Q: What does DFT (r2SCAN) give for SrAl2SiO6 (space group Cmcm)?
A: The E_form is -3.19 eV atom⁻¹.

Q: What does DFT (r2SCAN) give for orthorhombic Be2ZnS3 (space group Pmn21)?
A: The E_form is -1.11 eV atom⁻¹.